crystal  space group  functional  unit cell volume [Å³]  number of atoms in the cell
Ta2CN  P-6m2  DFT-PBE  45.03  4